Computed values

Calculations on ordered HfS₀.₂₅Se₁.₇₅ (#156) with rVV10 yield a cell volume per atom of 25 Å3/atom.